* Co3Pd4 (C2/m), gap: HSE06, wavelength: 365, period: 100, width: 30, height: 150: PBEsol, with independent particles film's refractive index n at 365 nm 1.60, film's extinction coefficient k at 365 nm 3.17